We ran HSE06 on TiSn (space group No. 194) and found that its cell volume is 88.01 Å³ and its number of atoms in the cell is 4.
When Cu5In (space group P-6m2) is calculated with PBEsol, the cell volume (Z = 1) is 80.02 Å³ and the volume per atom is 13.34 Å³.
We ran r2SCAN+rVV10 on CaMgBe4As4 (space group No. 164) and found that its cell volume is 166.1 Å³, its number of atoms in the cell is 10 and its volume per atom is 16.61 Å³.
We ran r2SCAN+D3(BJ) on Cd4Zn3S6Se (space group R3m) and found that its cell volume (hexagonal axes, Z = 3) is 960.9 Å³.
We ran PBE on cubic STO and found that its cell volume is 61.22 Å³, its number of formula units Z is 1 and its volume per atom is 12.24 Å³.
We ran PET-OMat-S (machine-learned potential) on HfZr3Pb2As2 (space group P3m1) and found that its cell volume is 183.6 Å³ and its number of formula units Z is 1.
We ran mBEEF on Na2LiSb (space group No. 194) and found that its cell volume (Z = 2) is 199.8 Å³ and its volume per atom is 24.97 Å³.
We ran r2SCAN on NiPdS2 (space group No. 115) and found that its cell volume (8 atoms) is 137.3 Å³ and its volume per atom is 17.16 Å³.
We ran r2SCAN+rVV10 on Zn2InSbTe2 (space group No. 44) and found that its cell volume is 364.2 Å³ and its number of atoms in the cell is 12.
When Sn4S5 (space group No. 87) is calculated with r2SCAN+rVV10, the cell volume is 432.7 Å³ and the number of atoms in the cell is 18.
We ran r2SCAN+rVV10 on C24H18Cl2N4O2 (space group No. 2) and found that its cell volume (Z = 1) is 496.5 Å³.
When Al4NP2As (space group No. 6) is calculated with LDA, the cell volume is 140.0 Å³ and the number of atoms in the cell is 8.
We ran r2SCAN on Ag2TcBr6 (space group No. 225) and found that its cell volume is 1007 Å³ and its number of atoms in the cell is 36.
We ran r2SCAN+D4 on C2N3Cl3 (space group No. 36) and found that its cell volume (Z = 4) is 583.0 Å³.
We ran PET-OMat-S (machine-learned potential) on GaAl6 (space group No. 12) and found that its cell volume is 234.1 Å³, its number of formula units Z is 2 and its volume per atom is 16.72 Å³.
We ran r2SCAN-L on galena (PbS) (space group Fm-3m) and found that its cell volume is 213.9 Å³, its number of atoms in the cell is 8 and its volume per atom is 26.74 Å³.